DFT results

TaAlW₅Mo (R3m) by LDA => unit cell volume (hexagonal axes) 370.5 Å³, number of atoms in the cell 24
Ba₂AuBi (Fm3̄m) by r2SCAN+rVV10 => unit cell volume 567.4 Å³, number of atoms in the cell 16
HfW₂MoN₄ (Pm) by r2SCAN => unit cell volume 168.2 Å³, number of atoms in the cell 16
CsLa₂ThSb₂Te₂ (R3̄m) by r2SCAN+rVV10 => unit cell volume (hexagonal axes) 903.1 Å³, number of atoms in the cell 24, volume per atom 37.63 Å³
gamma-InSe (R3m) by r2SCAN => unit cell volume (hexagonal axes) 368.9 Å³, number of atoms in the cell 12
CaLa₅In₆ (Cmmm) by r2SCAN => unit cell volume (Z = 2) 734.4 Å³, volume per atom 30.60 Å³
InGa3P4 (P3m1) by GFN1-xTB (tight binding) => unit cell volume (8 atoms) 185.3 Å³
Cs₄TlPb₂SbF₁₂ (R3̄) by HSE06 => unit cell volume (hexagonal axes) 2756 Å³, number of atoms in the cell 120
Ta₂Al (P6₃/mmc) by LDA => unit cell volume 98.15 Å³, number of formula units Z 2
ScZr₃O (Pm3̄m) by HSE06 => unit cell volume 93.78 Å³, number of atoms in the cell 5
Ru₃Rh (Pm3̄m) by MACE-MPA-0 (machine-learned potential) => unit cell volume (Z = 1) 56.18 Å³
Mo3WSe8 (Pmm2) by LDA => unit cell volume 234.4 Å³, number of atoms in the cell 12, volume per atom 19.53 Å³